C4 Hf3 Ti3 in P3m1, No. 156
functional: MACE-MPA-0 (machine-learned potential)
cell volume: 140.2 Å³
number of formula units Z: 1

Al2 B6 Ru1 in R-3m, No. 166
functional: r2SCAN meta-GGA
cell volume (hexagonal axes): 229.2 Å³
number of formula units Z: 3
volume per atom: 8.487 Å³